## triclinic Se2S (P1, no. 1)
r²SCAN+rVV10 results
phonon entropy at 50 K: 27.3 J/(mol K)
phonon entropy at 100 K: 55.2 J/(mol K)
phonon entropy at 200 K: 94.8 J/(mol K)
phonon entropy at 298 K: 121.5 J/(mol K)
phonon entropy at 600 K: 171.9 J/(mol K)
phonon entropy at 1000 K: 209.4 J/(mol K)

## tetragonal NbP (I41md, no. 109)
r²SCAN results
phonon entropy at 50 K: 1.2 J/(mol K)
phonon entropy at 100 K: 8.2 J/(mol K)
phonon entropy at 200 K: 27.2 J/(mol K)
phonon entropy at 298 K: 43.0 J/(mol K)
phonon entropy at 600 K: 75.2 J/(mol K)
phonon entropy at 1000 K: 100.0 J/(mol K)

## monoclinic Cs3BP2 (C2/c, no. 15)
r²SCAN+rVV10 results
phonon entropy at 50 K: 65.4 J/(mol K)
phonon entropy at 100 K: 130.8 J/(mol K)
phonon entropy at 200 K: 211.8 J/(mol K)
phonon entropy at 298 K: 264.0 J/(mol K)
phonon entropy at 600 K: 361.2 J/(mol K)
phonon entropy at 1000 K: 435.6 J/(mol K)

## double perovskite WMgBa2O6 (Fm-3m, no. 225)
r²SCAN results
phonon entropy at 50 K: 16 J/(mol K)
phonon entropy at 100 K: 59 J/(mol K)
phonon entropy at 200 K: 148 J/(mol K)
phonon entropy at 298 K: 220 J/(mol K)
phonon entropy at 600 K: 373 J/(mol K)
phonon entropy at 1000 K: 496 J/(mol K)

## Ge4SeS3 (P-1)
r²SCAN+rVV10 results
phonon entropy at 50 K: 36.0 J/(mol K)
phonon entropy at 100 K: 100.0 J/(mol K)
phonon entropy at 200 K: 204.8 J/(mol K)
phonon entropy at 298 K: 276.8 J/(mol K)
phonon entropy at 600 K: 411.2 J/(mol K)
phonon entropy at 1000 K: 512.0 J/(mol K)

## Li4OsH6 (R-3c)
r²SCAN results
phonon entropy at 50 K: 11 J/(mol K)
phonon entropy at 100 K: 35 J/(mol K)
phonon entropy at 200 K: 91 J/(mol K)
phonon entropy at 298 K: 142 J/(mol K)
phonon entropy at 600 K: 270 J/(mol K)
phonon entropy at 1000 K: 386 J/(mol K)

## triclinic Ba3P2Se4O4 (P-1, no. 2)
r²SCAN results
phonon entropy at 50 K: 74 J/(mol K)
phonon entropy at 100 K: 176 J/(mol K)
phonon entropy at 200 K: 321 J/(mol K)
phonon entropy at 298 K: 422 J/(mol K)
phonon entropy at 600 K: 623 J/(mol K)
phonon entropy at 1000 K: 781 J/(mol K)

## rocksaline MoMgN2
r²SCAN results
phonon entropy at 50 K: 0.8 J/(mol K)
phonon entropy at 100 K: 5.6 J/(mol K)
phonon entropy at 200 K: 26.0 J/(mol K)
phonon entropy at 298 K: 48.8 J/(mol K)
phonon entropy at 600 K: 104.4 J/(mol K)
phonon entropy at 1000 K: 152.0 J/(mol K)